{"compound": "Cu2Ni2Co", "space_group": "#166", "method": "r2SCAN", "volume of the conventional unit cell (hexagonal axes) [Å³]": 163.5, "number of formula units Z": 3}
{"compound": "BaSnS3", "space_group": "Pm-3m", "method": "r2SCAN", "volume of the conventional unit cell [Å³]": 128.3, "number of formula units Z": 1}